Calculated properties

Be2LuN2Cl [P-6m2, No. 187]; GGA-PBE; unit-cell volume 69.05 Å³; number of formula units Z 1
red bronze KMo3O9 [C2/m, No. 12]; vdW-DF-cx; unit-cell volume (Z = 4) 712.4 Å³
WRhNi4 [F-43m, No. 216]; MACE-MPA-0 (machine-learned potential); unit-cell volume (24 atoms) 288.4 Å³
CaLaGeSn [C2, No. 5]; GGA-PBEsol; unit-cell volume (8 atoms) 221.3 Å³
Mg2CdZnSe2S2 [C2, No. 5]; GGA-PBEsol; unit-cell volume 380.8 Å³; number of formula units Z 2
BeAl2Sn2N4 [P21/m, No. 11]; r2SCAN+rVV10; unit-cell volume (36 atoms) 464.0 Å³
CuCoO2 [P42/mmc, No. 131]; r2SCAN+U; unit-cell volume (8 atoms) 90.56 Å³
SbAs3O6 [P213, No. 198]; HSE; unit-cell volume 920.8 Å³; number of atoms in the cell 40
As16O41 [P1]; r²SCAN; unit-cell volume 698.2 Å³; number of formula units Z 1
hcp La [P63/mmc]; r2SCAN+SOC; unit-cell volume 75.94 Å³; number of atoms in the cell 2
Sc2Te [Pnma, No. 62]; r²SCAN; unit-cell volume 853.6 Å³; number of formula units Z 12
BaHgGeSe4 [Ama2, No. 40]; r²SCAN; unit-cell volume (Z = 4) 860.3 Å³